First-principles data

## Y4SnGe2 (I-42d)
r²SCAN results
Y 4d partial density of states at the Fermi level per eV per Y atom: 0.13
Sn 5s partial density of states at the Fermi level per eV per Sn atom: 0.001
Sn 5p partial density of states at the Fermi level per eV per Sn atom: 0.011
Ge 4s partial density of states at the Fermi level per eV per Ge atom: 0.001
Ge 4p partial density of states at the Fermi level per eV per Ge atom: 0.008

## Ag2CaSrCl6 (R3)
MACE-MPA-0 (machine-learned potential) results
remark: without LO-TO splitting
highest phonon wavenumber at q = 0 (without LO–TO splitting): 218 1/cm

## TmMn4Al8 (I4/mmm)
r²SCAN results
remark: metallic, and in good metals electrons carry most of the heat
Pugh's ratio B/G: 1.15
longitudinal elastic wave velocity (vl): 6.46 km s⁻¹
S-wave velocity VS: 4.10 km s⁻¹
average sound speed v_avg: 4.50 km s⁻¹
ΘD: 540 K
glass limit of κ_lat: 1.3 W m-1 K-1

## NaCl-type LaTe
r²SCAN results
electron-phonon coupling parameter λep: 0.48
percentage of the electron-phonon coupling constant λ from the three lowest branches: 82 %
critical temperature for superconductivity: 0.52 K
Tc^aniso: 0.59 K
Tc^McMillan: 0.60 K
critical temperature Tc estimated with the Allen–Dynes equation: 0.62 K
measured: superconducting temperature = 1.48 K (NaCl type)

## CaAg2P4O12 (P4/nbm)
r²SCAN results
E_hull: 7 meV per atom
cohesive energy: 5.10 eV atom⁻¹
crystal density: 3.93 g/cm³

## NiIr (Pmma)
r²SCAN results
electric field gradient Vzz at Ni: -0.80 ×10²¹ V/m²
Ni quadrupolar coupling magnitude: 3.15 MHz
highest-frequency Ni NQR line: 1.58 MHz

## Zr4SiN5 (R-3m), external pressure of 4 GPa
GGA-PBEsol results
volume: 10.9 Å^3/atom

## PbS (P6_3mc), (0001) biaxial strain, ε = +1%
GLLB-SC results
direction-averaged hole mass mh (harmonic mean): 0.558 m_0
measured: unstrained PbS (halite, Fm-3m): hole mass = 0.1 m_e (density-of-states)

## Zr3NbO (Pm-3m)
r²SCAN results
elastic constant C11: 209 GPa
elastic constant C12: 120 GPa
elastic constant C44: 83.4 GPa

## MnSnS4 (P2/m), +3% shear strain between [010] and [001]
vdW-DF-C09 results
net magnetic moment μ: 0.49 μB per atom

## Sr3La(CN2)2F5 (Cm)
r²SCAN results
most intense Raman peak: 93 1/cm
percent of the area under the Raman spectrum due to the strongest band: 14
absolute Raman efficiency of the dominant peak: 69 ×10⁻⁹ per cm per sr
Raman scattering efficiency integrated over the whole spectrum: 510 ×10⁻⁹ per cm per sr
average ion-clamped dielectric constant: 3.06

## K2MgSn2S6 (C2/m)
r2SCAN+rVV10 results
rate of change of the band gap with pressure: 9.8 meV/GPa
calculated band gap volume deformation potential: -0.39 eV
calculated change in the smallest direct energy gap per unit volumetric strain: -1.21 eV
hydrostatic bulk modulus: 40.1 GPa

## Ca2MgPt3Ga4 (P-4m2)
r²SCAN results
imaginary dielectric function ε2 (interband only) at 0.5 eV: 100
imaginary dielectric function ε2 (interband only) at 0.75 eV: 48
imaginary dielectric function ε2 (interband only) at 1 eV: 34
imaginary dielectric function ε2 (interband only) at 1.25 eV: 30
imaginary dielectric function ε2 (interband only) at 1.5 eV: 20
imaginary dielectric function ε2 (interband only) at 2 eV: 12

## Fe(TeO3)F (P2_1/c), (0 0 1) surface plane, top layer O, then Te, from the bulk band edges
HSE results
surface ionisation energy: 6.43 eV

## Mg2Si2AsP3 (C2)
r2SCAN with spin–orbit coupling results
intrinsic thermopower at 900 K with a scattering rate proportional to the density of states: -823 μV/K

## CH3NH3PoI3 (Pm)
HSE results
calculated bandgap: 0.00 eV

## CsLiCeTe3 (P2_1/m)
r2SCAN+rVV10 results
Li quadrupolar coupling magnitude: 0.032 MHz
highest-frequency Li NQR line: 0.018 MHz

## Ni4Pt3 (R3)
r²SCAN results
nearest-neighbour spacing d(Ni–Ni): 2.56 angstrom
nearest-neighbour Ni–Pt distance: 2.56 angstrom

## AlInSbBi (Pmm2)
r²SCAN results
lowest q = 0 optical phonon frequency ν_opt (minus sign if imaginary): 41.58 1/cm

## In6WO12 (R-3), -1.5% biaxial strain in the (0001) plane
r²SCAN results
lowest q = 0 optical phonon frequency ν_opt (minus sign if imaginary): 97.31 1/cm
orientationally averaged electronic relative permittivity εr,∞: 4.790
static refractive index n(0) averaged over directions: 2.189
birefringence (ne − no): -0.065

## NaLiMnSe2 (P3m1)
HSE results
calculated minimum vertical gap between the valence and conduction bands: 3.13 eV

## HfGeSe (P4/nmm), electrons
HSE06 with spin–orbit coupling results
Seebeck coefficient at 600 K and a carrier concentration of 1e+19 cm⁻³: 17 μV/K
Seebeck coefficient at 600 K and a carrier concentration of 1e+20 cm⁻³: -4 μV/K
Seebeck coefficient at 600 K and a carrier concentration of 1e+21 cm⁻³: -67 μV/K

## YNiO3 (Pnma)
r²SCAN results
nearest-neighbour Ni–O distance: 1.92 angstrom
nearest-neighbour Y–O distance: 2.24 angstrom

## Hf2CuAuGa2 (P3m1)
r²SCAN results
average Bader charge of Hf: 1.61 e
average Bader charge of Cu: -0.66 e
average Bader charge of Au: -1.65 e
average Bader charge of Ga: -0.45 e

## La2Ir4SnSb3 (P-4m2)
r²SCAN results
volume: 21.7 Å^3/atom

## Ir5Sn7 (I4mm)
r²SCAN results
remark: without LO-TO splitting
highest phonon wavenumber at q = 0 (without LO–TO splitting): 225 1/cm

## Zn3Al2S6 (R3), electrons
HSE06 with spin–orbit coupling results
Seebeck coefficient at 300 K and a carrier concentration of 1e+18 cm⁻³: -312 μV/K
Seebeck coefficient at 300 K and a carrier concentration of 1e+19 cm⁻³: -134 μV/K
Seebeck coefficient at 300 K and a carrier concentration of 1e+20 cm⁻³: -37 μV/K

## SrBi2O(BO3)2 (P6_3/m)
r2SCAN+rVV10 results
electric field gradient Vzz at Sr: -6.05 ×10²¹ V/m²
strontium electric field gradient (EFG) asymmetry parameter: 0.48
Sr quadrupolar coupling magnitude: 44.6 MHz
highest-frequency Sr NQR line: 7.29 MHz
electric field gradient Vzz at Bi: -37.5 ×10²¹ V/m²
bismuth electric field gradient (EFG) asymmetry parameter: 0.73

## HfNbSeSTe2 (P3m1), 1/1 superlattice
HSE results
remark: doubtful: it includes the strain energy of another functional's geometry
E_form: -0.97 eV atom⁻¹

## Sr8CuIn2 (C2/m)
r²SCAN results
nearest-neighbour Sr–Cu distance: 3.36 angstrom
nearest-neighbour Sr–In distance: 3.39 angstrom

## La2Pt2O7 (Fd-3m)
r²SCAN results
calculated minimum direct band gap: 1.601 eV

## MnTiVSe2S2 (Cm)
r²SCAN results
maximum spin moment within an atomic sphere: 4.15 μB